{"compound": "RbAg2HfBr8", "space_group": "P-1", "method": "r²SCAN+rVV10", "cell volume (Z = 1) [Å³]": 372.2}
{"compound": "FeB-type titanium monoboride", "method": "DFT-PBE", "cell volume (8 atoms) [Å³]": 85.25, "volume per atom [Å³]": 10.66}
{"compound": "Zr2IrCu", "space_group": "Fm-3m", "method": "DFT-r2SCAN", "unit cell volume (Z = 4) [Å³]": 281.9, "volume per atom [Å³]": 17.62}
{"compound": "Cs2PbCl2At2", "space_group": "I4/mmm", "method": "PET-MAD-S 1.6 (machine-learned potential)", "cell volume (Z = 2) [Å³]": 639.8}